Calculated properties

Compound, Space group, Theory, Remark, Percent change of axes for 1 percent of volume (a), Percent change of axes for 1 percent of volume (c)
dimanganese arsenide (Mn2As), "P4/nmm, tetragonal", DFT (r2SCAN), -, 0.42, 0.15
Cd2GeSiP4, "I-4, tetragonal", DFT (r2SCAN), -, 0.32, 0.37
Gd3YO6, "R-3, rhombohedral", DFT (r2SCAN), -, 0.32, 0.36
Ni2PtSi4, "R-3m, rhombohedral", DFT (r2SCAN), "In frozen waves, with the same functional and other k-points, the mode nearest to the one at 252 cm⁻¹ lies at 237, so that frequency is doubtful", 0.35, 0.30